Computed values

formula  symmetry  system  method  remark  result
LiTl2PaTe4  P2/m  -  HSE  -  calculated smallest direct gap 1.34 eV; calculated SOC-corrected band gap 0.76 eV; calculated minimum direct band gap with spin-orbit coupling 1.26 eV
Ba4ZrTi3O12  R-3m  holes  HSE06 with spin–orbit coupling  -  thermoelectric power at 900 K and a carrier density of 1e+18 cm⁻³ 793 μV K⁻¹; thermoelectric power at 900 K and a carrier density of 1e+19 cm⁻³ 594 μV K⁻¹; thermoelectric power at 900 K and a carrier density of 1e+20 cm⁻³ 397 μV K⁻¹; thermoelectric power at 900 K and a carrier density of 1e+21 cm⁻³ 208 μV K⁻¹
monoclinic RuNiP₄  P2/m, no. 10  -  r²SCAN  -  electronic density of states at the Fermi level N(E_F) 0.31 per eV per atom
rhombohedral RhY₂Te  R3m, no. 160  -  r2SCAN+rVV10  -  interband ε_2 at 3 eV 9.9; interband ε_2 at 5 eV 8.0
orthorhombic Cr₂MoSi  Ama2, no. 40  -  r²SCAN  -  single-crystal elastic constant C44 159 GPa; single-crystal elastic constant C55 127 GPa; single-crystal elastic constant C66 131 GPa
β-NaFeO2-type cadmium germanium nitride(010) slab  -  6.9 Å film  HSEsol+SOC  -  surface electron affinity (EA) 4.2 eV
non-crystalline Ga₈Si₅As₂₉Se₅₈  -  -  HSE  a learned potential made the glass  calculated bandgap without tail states 2.244 eV
tetragonal GaAuTi₂  P4/mmm, no. 123  -  r²SCAN  -  magnetic moment 0.5 Bohr magnetons per atom